When Sr2Ir2CuSi3 in Amm2 is calculated with r2SCAN, the unscreened Drude ħω_p is 2.98 eV, the minimum unscreened plasma energy over polarizations is 2.90 eV, the energy of the lowest plasmon mode is 15.62 eV, the opaque-surface solar absorptance α_sol is 50 %, the luminous transmittance of a 10 nm thick film is 32 % and the energy width ΔE of the hyperbolic window is 0.00 eV. We ran r2SCAN on Ta8Rh in I4/mmm and found that its unscreened Drude ħω_p is 5.13 eV, its minimum unscreened plasma energy over polarizations is 4.26 eV, its energy of the lowest plasmon mode is 22.25 eV, its plasmonic figure of merit −ε′/ε″ at 633 nm is 0.36, its opaque-surface solar absorptance α_sol is 34 % and its luminous transmittance of a 10 nm thick film is 21 %. We ran r2SCAN on NbZn2Ga in P4/mmm and found that its unscreened Drude ħω_p is 4.99 eV, its minimum unscreened plasma energy over polarizations is 4.84 eV, its energy of the lowest plasmon mode is 15.97 eV, its opaque-surface solar absorptance α_sol is 52 %, its luminous transmittance of a 10 nm thick film is 27 % and its energy width ΔE of the hyperbolic window is 0.00 eV. We ran r2SCAN on Ca₈PdIn₂ in C2/m and found that its unscreened Drude ħω_p is 2.09 eV, its minimum unscreened plasma energy over polarizations is 1.86 eV, its energy of the lowest plasmon mode is 10.17 eV, its plasmonic figure of merit −ε′/ε″ at 633 nm is 0.58, its opaque-surface solar absorptance α_sol is 42 % and its luminous transmittance of a 10 nm thick film is 40 %. When Fe₅Ga₂Al in I4/mmm is calculated with r2SCAN, the unscreened Drude ħω_p is 5.73 eV, the minimum unscreened plasma energy over polarizations is 5.03 eV, the energy of the lowest plasmon mode is 18.11 eV, the opaque-surface solar absorptance α_sol is 40 %, the luminous transmittance of a 10 nm thick film is 27 % and the energy width ΔE of the hyperbolic window is 0.00 eV. We ran r2SCAN on Y3AuGa12 in P4/mmm and found that its unscreened Drude ħω_p is 4.93 eV, its minimum unscreened plasma energy over polarizations is 3.45 eV, its energy of the lowest plasmon mode is 14.02 eV, its plasmonic figure of merit −ε′/ε″ at 633 nm is 0.42, its opaque-surface solar absorptance α_sol is 28 % and its luminous transmittance of a 10 nm thick film is 11 %. When Hf₂TiNi₄Ge₄ in Immm is calculated with r2SCAN, the unscreened Drude ħω_p is 2.02 eV, the minimum unscreened plasma energy over polarizations is 1.37 eV, the energy of the lowest plasmon mode is 18.36 eV, the opaque-surface solar absorptance α_sol is 48 %, the luminous transmittance of a 10 nm thick film is 25 % and the energy width ΔE of the hyperbolic window is 0.00 eV. We ran r2SCAN on La₂Ir₄AuGe₃ in P4̄m2 and found that its unscreened Drude ħω_p is 3.24 eV, its minimum unscreened plasma energy over polarizations is 1.85 eV, its energy of the lowest plasmon mode is 14.36 eV, its plasmonic figure of merit −ε′/ε″ at 633 nm is 0.01, its opaque-surface solar absorptance α_sol is 45 % and its luminous transmittance of a 10 nm thick film is 26 %. When CeRhSi₃ in I4mm is calculated with r2SCAN, the unscreened Drude ħω_p is 2.52 eV, the minimum unscreened plasma energy over polarizations is 2.32 eV, the energy of the lowest plasmon mode is 16.18 eV, the plasmonic figure of merit −ε′/ε″ at 633 nm is 0.02, the opaque-surface solar absorptance α_sol is 44 % and the luminous transmittance of a 10 nm thick film is 22 %. We ran r2SCAN on Ca₃Mg₂Al₇ in R3̄m and found that its unscreened Drude ħω_p is 4.82 eV, its minimum unscreened plasma energy over polarizations is 4.17 eV, its energy of the lowest plasmon mode is 12.88 eV, its plasmonic figure of merit −ε′/ε″ at 633 nm is 0.25, its opaque-surface solar absorptance α_sol is 32 % and its luminous transmittance of a 10 nm thick film is 18 %. We ran r2SCAN on Ti₃Ir₅ in Cmmm and found that its unscreened Drude ħω_p is 3.68 eV, its minimum unscreened plasma energy over polarizations is 3.57 eV, its energy of the lowest plasmon mode is 12.95 eV, its opaque-surface solar absorptance α_sol is 41 %, its luminous transmittance of a 10 nm thick film is 11 % and its energy width ΔE of the hyperbolic window is 0.00 eV. We ran r2SCAN on Rh6ZnGa5 in Cmmm and found that its unscreened Drude ħω_p is 4.80 eV, its minimum unscreened plasma energy over polarizations is 4.73 eV, its energy of the lowest plasmon mode is 19.50 eV, its opaque-surface solar absorptance α_sol is 48 %, its luminous transmittance of a 10 nm thick film is 27 % and its energy width ΔE of the hyperbolic window is 0.00 eV. When BaMgSb₂ in P4/nmm is calculated with r²SCAN+rVV10, the unscreened Drude ħω_p is 4.14 eV, the minimum unscreened plasma energy over polarizations is 0.12 eV, the energy of the lowest plasmon mode is 1.72 eV, the interband transition threshold is 0.39 eV, the photon-energy span of the clear window above the plasmon is 0.00 eV and the opaque-surface solar absorptance α_sol is 56 %. When Ag₃Ga₆Al in P3̄m1 is calculated with r2SCAN, the unscreened Drude ħω_p is 7.40 eV, the minimum unscreened plasma energy over polarizations is 5.29 eV, the energy of the lowest plasmon mode is 12.44 eV, the plasmonic figure of merit −ε′/ε″ at 633 nm is 1.0, the opaque-surface solar absorptance α_sol is 18 % and the luminous transmittance of a 10 nm thick film is 12 %. When NiI₂F₂ in Cmmm is calculated with r²SCAN+U+rVV10, the unscreened Drude ħω_p is 4.70 eV, the minimum unscreened plasma energy over polarizations is 2.23 eV, the energy of the lowest plasmon mode is 5.15 eV, the plasmonic figure of merit −ε′/ε″ at 633 nm is 1.3 and the opaque-surface solar absorptance α_sol is 54 %. When La₂PdPt₄Zn₃ in P4̄m2 is calculated with r2SCAN, the unscreened Drude ħω_p is 3.45 eV, the minimum unscreened plasma energy over polarizations is 3.13 eV, the energy of the lowest plasmon mode is 10.70 eV, the plasmonic figure of merit −ε′/ε″ at 633 nm is 0.19, the opaque-surface solar absorptance α_sol is 41 % and the luminous transmittance of a 10 nm thick film is 28 %. We ran r²SCAN+rVV10 on NaCl-type HgPo and found that its unscreened Drude ħω_p is 6.91 eV, its energy of the lowest plasmon mode is 11.56 eV, its plasmonic figure of merit −ε′/ε″ at 633 nm is 0.08, its opaque-surface solar absorptance α_sol is 31 %, its luminous transmittance of a 10 nm thick film is 10 % and its mean imaginary part of the interband dielectric function from 800 to 2500 nm is 6.7. We ran r2SCAN on Nb4Au in Fmmm and found that its unscreened Drude ħω_p is 5.69 eV, its minimum unscreened plasma energy over polarizations is 3.88 eV, its energy of the lowest plasmon mode is 10.75 eV, its plasmonic figure of merit −ε′/ε″ at 633 nm is 0.42, its opaque-surface solar absorptance α_sol is 32 % and its luminous transmittance of a 10 nm thick film is 20 %. We ran r2SCAN on Ni₅GaP₂ in Immm and found that its unscreened Drude ħω_p is 4.60 eV, its minimum unscreened plasma energy over polarizations is 3.91 eV, its energy of the lowest plasmon mode is 20.24 eV, its plasmonic figure of merit −ε′/ε″ at 633 nm is 0.53, its opaque-surface solar absorptance α_sol is 37 % and its luminous transmittance of a 10 nm thick film is 36 %.